Computed values

When orthorhombic LaGa2Al (space group Ama2) is calculated with r2SCAN, the R at λ = 450 nm is 60 %, the R at λ = 550 nm is 62 %, the R at λ = 633 nm is 67 % and the R at λ = 650 nm is 66 %.
When tetragonal ordered Mg4.5Zn0.5In (space group P4/mmm) is calculated with r2SCAN, the ε′(633 nm) is -29 and the Im(ε) at 633 nm is 13.
We ran r²SCAN+rVV10 on cubic ordered Hf0.5Zr0.5Os (100) (space group Fm-3m) and found that its γ_surf is 3.19 J m-2.
We ran r²SCAN+rVV10 on orthorhombic Ag2CdSnTe2Se2 (space group Fmm2) (remark: may be too low, without LO-TO splitting) and found that its upper limit of the phonon spectrum is 218 1/cm.